r2SCAN+rVV10 predicts that an interstitial Na atom in MgHg2Te3 (#9) has a Na binding energy (one added atom) of 0.48 eV, a voltage for inserting one sodium atom of 0.48 V, a relaxation volume of one Na interstitial of 23.2 Å³ and a Na-induced change in net cell magnetic moment (one atom added) of 0.00 Bohr magnetons.